Simulation summary

Within DFT-r2SCAN, In2 Mg3 Pd4 (P-3m1, #164) (remark: metallic, and in good metals electrons carry most of the heat) is found to have a carrier thermal conductivity at 300 K according to the Wiedemann–Franz law of 78 W/m·K, a K/G of 3.72, a longitudinal sound velocity v_L of 4.25 km/s, a transverse acoustic velocity of 1.89 km/s, an average speed of sound of 2.14 km/s, a Debye temperature θ_D of 247 K and an amorphous limit of the lattice thermal conductivity of 0.68 W/m·K.

Hf1 Mn2 Si2 (I4/mmm, #139) was studied in DFT-r2SCAN (remark: metallic, and in good metals electrons carry most of the heat), where its PBEsol Wiedemann-Franz electronic thermal conductivity κ_el at 300 K equals 49 W/m·K, its K/G equals 1.80, its longitudinal sound velocity v_L equals 5.96 km/s, its transverse acoustic velocity equals 3.37 km/s, its average speed of sound equals 3.75 km/s, its Debye temperature θ_D equals 461 K and its amorphous limit of the lattice thermal conductivity equals 1.2 W/m·K.

Within DFT-r2SCAN, Sc5Zr3N8 (R-3m) (remark: metallic, and in good metals electrons carry most of the heat) is found to have a carrier thermal conductivity at 300 K according to the Wiedemann–Franz law of 62 W/m·K, a K/G of 1.33, a longitudinal sound velocity v_L of 9.21 km/s, a transverse acoustic velocity of 5.64 km/s, an average speed of sound of 6.22 km/s, a Debye temperature θ_D of 818 K and an amorphous limit of the lattice thermal conductivity of 2.2 W/m·K.

Ba3 Si4 Zn2 (C2/m, #12) was studied in DFT-r2SCAN (remark: metallic, and in good metals electrons carry most of the heat), where its carrier thermal conductivity at 300 K according to the Wiedemann–Franz law equals 8.6 W/m·K, its K/G equals 1.28, its longitudinal sound velocity v_L equals 4.86 km/s, its transverse acoustic velocity equals 3.01 km/s, its average speed of sound equals 3.31 km/s, its Debye temperature θ_D equals 332 K and its amorphous limit of the lattice thermal conductivity equals 0.69 W/m·K.

Hf2 N3 Sc1 (P-3m1, #164) was studied in DFT-r2SCAN (remark: metallic, and in good metals electrons carry most of the heat), where its carrier thermal conductivity at 300 K according to the Wiedemann–Franz law equals 50 W/m·K, its K/G equals 1.40, its longitudinal sound velocity v_L equals 6.84 km/s, its transverse acoustic velocity equals 4.14 km/s, its average speed of sound equals 4.58 km/s, its Debye temperature θ_D equals 604 K and its amorphous limit of the lattice thermal conductivity equals 1.7 W/m·K.

Within DFT-r2SCAN, Ge2 Ir1 (Fm-3m, #225) (remark: metallic, and in good metals electrons carry most of the heat) is found to have a carrier thermal conductivity at 300 K according to the Wiedemann–Franz law of 33 W/m·K, a K/G of 6.27, a longitudinal sound velocity v_L of 4.20 km/s, a transverse acoustic velocity of 1.52 km/s, an average speed of sound of 1.73 km/s, a Debye temperature θ_D of 199 K and an amorphous limit of the lattice thermal conductivity of 0.60 W/m·K.

Ir2 Nb1 Ru1 (P4/mmm, #123) was studied in DFT-r2SCAN (remark: metallic, and in good metals electrons carry most of the heat), where its carrier thermal conductivity at 300 K according to the Wiedemann–Franz law equals 72 W/m·K, its K/G equals 1.74, its longitudinal sound velocity v_L equals 5.91 km/s, its transverse acoustic velocity equals 3.37 km/s, its average speed of sound equals 3.75 km/s, its Debye temperature θ_D equals 455 K and its amorphous limit of the lattice thermal conductivity equals 1.2 W/m·K.

Within DFT-r2SCAN, Cu1 Zr3 (P4/mmm, #123) (remark: metallic, and in good metals electrons carry most of the heat) is found to have a carrier thermal conductivity at 300 K according to the Wiedemann–Franz law of 16 W/m·K, a K/G of 2.44, a longitudinal sound velocity v_L of 4.88 km/s, a transverse acoustic velocity of 2.51 km/s, an average speed of sound of 2.81 km/s, a Debye temperature θ_D of 307 K and an amorphous limit of the lattice thermal conductivity of 0.74 W/m·K.